{"formula": "half-Heusler MgCuBi", "xc": "PET-MAD-S 1.6 (machine-learned potential)", "cell volume [Å³]": 257.0, "number of atoms in the cell": 12}
{"formula": "fluorite-type CoSi2", "sg": "Fm-3m", "xc": "DFT (r2SCAN)", "unit cell volume (12 atoms) [Å³]": 150.1}
{"formula": "AgCu2GaTe4", "sg": "Amm2", "xc": "DFT (r2SCAN)", "unit-cell volume (16 atoms) [Å³]": 440.8}
{"formula": "ZrNbSi2Sb2", "sg": "P4mm", "xc": "r2SCAN+SOC", "cell volume V [Å³]": 115.8, "number of atoms in the cell": 6, "volume per atom [Å³]": 19.30}
{"formula": "Ti2Ge", "sg": "I4/mcm", "xc": "PET-OMat-S (machine-learned potential)", "unit cell volume [Å³]": 196.8, "number of atoms in the cell": 12, "volume per atom [Å³]": 16.40}
{"formula": "BiRu3O9", "sg": "R-3", "xc": "HSE06+D3", "conventional cell volume (hexagonal axes) [Å³]": 983.6, "number of formula units Z": 6, "volume per atom [Å³]": 12.61}
{"formula": "ZrAg4", "sg": "Immm", "xc": "DFT-PBEsol", "unit cell volume (10 atoms) [Å³]": 175.4}
{"formula": "Ni2ScGe2", "sg": "I4/mmm", "xc": "hybrid DFT (HSE06)", "cell volume V [Å³]": 148.9, "number of atoms in the cell": 10}